r²SCAN predicts that LiZn2GaO4 in I-42m has a cell volume (Z = 2) of 181.3 Å³. r²SCAN predicts that Tl4CuOF4 in P4/nmm has a volume of the unit cell (Z = 2) of 393.4 Å³. r²SCAN predicts that LiPdCuH2 in R3m has a unit cell volume (hexagonal axes, 15 atoms) of 143.2 Å³. GGA-PBEsol gives AuCdSn8 in C222 a volume of the conventional unit cell (20 atoms) of 513.9 Å³. GGA-PBEsol gives CaPb2Bi2 in P-3m1 a unit cell volume (5 atoms) of 173.7 Å³ and a volume per atom of 34.75 Å³. HSEsol gives Ag2CdSnTe4 in I-42m a volume of the unit cell (Z = 2) of 523.0 Å³. GGA-PBEsol gives MnFe5 in P-3m1 a unit cell volume of 64.54 Å³ and a number of atoms in the cell of 6. r²SCAN gives Li2CaMg10 in Fmmm a volume of the unit cell of 1227 Å³ and a number of formula units Z of 4.